alpha-Cu₂V₂O₇ | r2SCANh | enthalpy of formation -1.9 eV atom⁻¹
Sr2Bi2O2Te3 (C2/m) | r2SCAN+rVV10 | hole effective mass at 5° from the a* axis 0.20 mₑ | effective mass of holes in the b direction 0.32 mₑ | hole effective mass at 5° from the c axis 1.2 mₑ
ScPd₂In₂ (No. 164) | r2SCAN meta-GGA | imaginary part of the interband dielectric function at 0.5 eV 18 | imaginary part of the interband dielectric function at 0.75 eV 9.1 | imaginary part of the interband dielectric function at 1 eV 8.4 | imaginary part of the interband dielectric function at 1.25 eV 14 | imaginary part of the interband dielectric function at 1.5 eV 19 | imaginary part of the interband dielectric function at 2 eV 20
KAg2GeF8 (P-1) | r2SCAN meta-GGA | enthalpy of formation -2.2 eV atom⁻¹
BaY₂O₄ (No. 63), temp. 300 K | r2SCAN meta-GGA | cutoff frequency for 50% of the phonon heat transport in 100 nm grains 90 cm-1 | cutoff frequency for 90% of the phonon heat transport in 100 nm grains 221 cm-1
(001) YHfAu₄ surface (No. 123), outermost layer a half-occupied layer of Au, subsurface Au and Hf and, on the other side, outermost layer a half-occupied layer of Au, subsurface Y | r2SCAN meta-GGA | mean surface energy γ 1.63 J/m^2 | average isotropic surface stress (positive = tensile) 2.0 N/m
β-LiAl (Fd-3m), +1.5% biaxial strain in the (110) plane | r2SCAN meta-GGA | e-ph coupling constant 0.239 | conduction-electron mean free path at 300 K 13.74 nm
ScTi₂TaN₄ (No. 10) | r2SCAN meta-GGA | real dielectric function ε1(633 nm) -11 | imaginary part of the relative permittivity at 633 nm 3.2
HgSiSe (No. 156) | DFT-LDA | density of states N(E) averaged over approximately EF ± 0.2 eV 0.289 states/eV per atom | mean Fermi velocity ⟨vF⟩ 8.337 10⁵ m/s
SrGeF (No. 166) | r2SCAN meta-GGA | enthalpy of formation -2.4 eV atom⁻¹
(100) Y₄Sb₃ surface (No. 220), outermost layer a half-occupied layer of Y, subsurface 2 Sb | r2SCAN+rVV10 | E_vac − EF 3.5 eV
Cd4ZnSe5 (R3m), Zn vacancy | HSE06 hybrid DFT | (0/2+) thermodynamic transition level above the valence band edge 0.41 eV | (0/2+) thermodynamic transition level below the conduction band edge 1.16 eV | (2-/0) thermodynamic transition level above the valence band edge 0.79 eV | (2-/0) thermodynamic transition level below the conduction band edge 0.78 eV
Mg₄Ag₅ (No. 71) | r2SCAN meta-GGA | NN Mg–Ag separation 2.81 Å
Ta₂Hf₅ (No. 139) | r2SCAN-L | density of states N(E) averaged over approximately EF ± 0.2 eV 1.469 states/eV per atom
Pt(001) on top of VSi-terminated A15-structured V₃Si(001) | r2SCAN+rVV10 (remark: this method failed its lab check) | W_sep 5.21 J/m^2 | adhesion energy Wad (capped at twice the metal's surface energy) 5.00 J/m^2 | Young contact angle θY 0 °
Cs3Sb2Br9 (P-3m1) | r2SCAN+rVV10 | electron effective mass mn* (density of states) 0.90 mₑ | NC (300 K) 2.1e+19 cm⁻³ | spacing of the two lowest CBs 0.17 eV | hole mass 0.89 mₑ | density-of-states mass md* for holes 1.8 mₑ | NV (300 K) 6.1e+19 cm⁻³